Calculated properties

## MgBeS2 in I-42d, Be on Mg's site, in the growth that favours it most
r2SCAN with HSE06 band edges results
formation energy with Fermi level in mid gap: 0.30 eV

## β-NaFeO2-type ZnGeN2, holes
HSE06 + SOC results
highest power factor over relaxation time (with a coefficient of at least 100 microvolt per K, 300 K): 12 ×10¹⁰ W/(m K² s)

## 1T-TiSe2
r2SCAN+D3(BJ) results
lattice constant a: 3.535 Å
lattice constant c: 6.041 Å
density: 5.229 g/cm³
mean distance to the nearest neighbour: 2.545 Å
shortest distance from Ti to its first shell of neighbours: 2.545 Å
longest distance from Ti to its first shell of neighbours: 2.545 Å
measured: a = 3.541, c = 5.986 Å (CdI2 type), density 5.26 g/cm³ (hexagonal)

## Ba2HfZrN4 in P4mm
r2SCAN + SOC results
valence spin splitting: 0.00 meV
conduction spin splitting: 0.00 meV

## SnAg2MgTe4 in I-42m
HSE06 hybrid DFT results
formation energy: -0.4 eV per atom

## NaSbBr4 in C2
r2SCAN+rVV10 shifted to the HSE06 gap results
refractive index at long wavelengths: 2.14
electronic permittivity: 4.60
refractive index at 589 nm: 2.28
birefringence at long wavelengths: 0.102
birefringence at 589 nm: 0.122
Abbe number: 11

## CoFe6Ge in P4/mmm
r2SCAN meta-GGA results
magnetic moment: 2.2 μB per atom

## Pt3Fe2Nb in P4/mmm
r2SCAN meta-GGA results
mean Bader charge (Nb): 1.16 e
mean Bader charge (Fe): 0.77 e
mean Bader charge (Pt): -0.90 e